Calculated properties

## CaFeCl5 (C2/c)
r2SCAN meta-GGA results
remark: not the ground state
largest on-site spin moment: 4.040 Bohr magnetons